When K2Cu5Te5 in Cmcm is calculated with r2SCAN+rVV10, the states at the Fermi level is 0.19 per eV per atom. When Ga2ZnRhSc4 in No. 166 is calculated with r2SCAN, the electrons per atom (filled shells, Sc 3d) is 1.9, the band centre from the Fermi level (filled shells, Sc 3d) is -2.02 eV, the electrons per atom (filled shells, Rh 4d) is 8.4, the band centre from the Fermi level (filled shells, Rh 4d) is -2.79 eV, the electrons per atom (filled shells, Zn 3d) is 9.9 and the band centre from the Fermi level (filled shells, Zn 3d) is -7.47 eV. We ran r2SCAN+rVV10 on GaScBa2Se5 in No. 36 and found that its vibrational free energy (50 K) is 24 meV/atom, its vibrational free energy (100 K) is 18 meV/atom, its vibrational free energy (200 K) is -6 meV/atom, its vibrational free energy (298 K) is -41 meV/atom, its vibrational free energy (600 K) is -194 meV/atom and its vibrational free energy (1000 K) is -456 meV/atom. We ran DSH on CdAg2SiS3Se in No. 8 and found that its calculated band gap is 2.12 eV. When SnAmCrEuO6 in No. 216 is calculated with r2SCAN+U, the energy of formation is -2.63 eV/atom. When n-type carriers in Dion–Jacobson Ta2NdCsO7 in No. 123 is calculated with r2SCAN + SOC, the Seebeck coefficient at 600 K (doping 1e+18 per cm³) is -540 μV/K, the Seebeck coefficient at 600 K (doping 1e+19 per cm³) is -342 μV/K, the Seebeck coefficient at 600 K (doping 1e+20 per cm³) is -154 μV/K and the Seebeck coefficient at 600 K (doping 1e+21 per cm³) is -40 μV/K. We ran r2SCAN on VNi8Si2 in Immm and found that its bulk modulus is 220 GPa. We ran r2SCAN on BiAg4Mg in No. 216 (remark: metallic, and in good metals electrons carry most of the heat) and found that its bulk over shear modulus is 3.58, its longitudinal sound speed is 3.45 km/s, its transverse sound speed is 1.56 km/s, its mean sound speed is 1.76 km/s, its Debye temperature is 191 K and its minimum lattice thermal conductivity is 0.49 W/(m K).